Simulation summary

Within r2SCAN, Pt₃NdB [P4mm] is found to have a unit cell volume of 82.10 Å³ and a number of atoms in the cell of 5.

Mg2Ni2Ir11Cu3Zn2 [Pmm2] was studied in r2SCAN, where its unit-cell volume (Z = 1) equals 271.6 Å³ and its volume per atom equals 13.58 Å³.

Within LDA, PbSb₂O₆ [P3̄1m] is found to have a volume of the unit cell of 128.4 Å³, a number of formula units Z of 1 and a volume per atom of 14.26 Å³.

Within HSE06, GaZnNi₂Y₄ [R3̄m] is found to have a unit cell volume (hexagonal axes, Z = 3) of 507.8 Å³ and a volume per atom of 21.16 Å³.

Within r2SCAN+SOC, InGa4P3As2 [I-4m2] is found to have a unit cell volume of 444.7 Å³, a number of formula units Z of 2 and a volume per atom of 22.24 Å³.

VTaSi [P4/nmm] was studied in r2SCAN, where its cell volume (Z = 2) equals 87.21 Å³.

Within HSE06+D3, TaKTe₂ [P6₃/mmc] is found to have a volume of the unit cell of 206.4 Å³ and a number of formula units Z of 2.

Within LDA, SnTiS₄ [P2/m] is found to have a unit-cell volume (6 atoms) of 118.5 Å³.

Al₁₂Pt₃Co [P4/mmm] was studied in PBEsol, where its cell volume equals 230.9 Å³, its number of atoms in the cell equals 16 and its volume per atom equals 14.43 Å³.

Within WC, Li2MgGeTe4 [I-4] is found to have a unit cell volume (Z = 2) of 502.9 Å³.

Within r2SCAN, TiS [P6̄m2] is found to have a cell volume V (Z = 1) of 29.66 Å³ and a volume per atom of 14.83 Å³.

CuLi₂As [P6₃/mmc] was studied in r2SCAN, where its cell volume V (Z = 2) equals 118.3 Å³.